First-principles data

TlLaCdSe$_3$ in Cmcm, #63 by DFT (r2SCAN) → energy of formation -1.32 eV per atom